Computed values

r2SCAN meta-GGA gives B82-Zr2Al [P63/mmc] a unit cell volume (Z = 2) of 123.4 Å³.
PET-OMat-S (machine-learned potential) gives monoclinic Ta₃Nb₂VC₆ [C2/m] a unit-cell volume of 263.8 Å³ and a number of formula units Z of 2.
HSE06 hybrid DFT predicts that trigonal KBa₂Bi₃O₉ [P3̄m1] has a unit-cell volume of 237.8 Å³ and a number of formula units Z of 1.
HSE06+D3 gives orthorhombic InNHF [Pmn2₁] a unit cell volume of 88.32 Å³, a number of atoms in the cell of 8 and a volume per atom of 11.04 Å³.
MACE-MPA-0 (machine-learned potential) predicts that tetragonal RuPt₃Al₄ [P4/mmm] has a unit cell volume (Z = 1) of 113.8 Å³.
PET-MAD-S 1.6 (machine-learned potential) gives cubic LiPbBr₃ [Pm3̄m] a conventional cell volume of 204.8 Å³ and a number of atoms in the cell of 5.
r2SCAN meta-GGA predicts that LaZrO2 [P3] has a volume of the unit cell of 809.3 Å³ and a number of atoms in the cell of 48.
PET-OMat-S (machine-learned potential) gives monoclinic TaMoCo₃Ni₃ [Pm] a volume of the unit cell of 94.90 Å³, a number of atoms in the cell of 8 and a volume per atom of 11.86 Å³.